Computed values

r²SCAN+rVV10 run on BaAu2Se2 (space group I41/amd), (110) surface, ending in half a plane of Au over BaSe2 finished: filled surface states above valence top = 0.28 eV, tensile surface stress averaged over directions = 1.0 N/m
r2SCAN run on Pb2NbO2(SeO3)2Cl (space group P21), (001) surface, ending in Cl over Pb and O finished: filled surface states above valence top = 0.49 eV, tensile surface stress averaged over directions = 0.0 N/m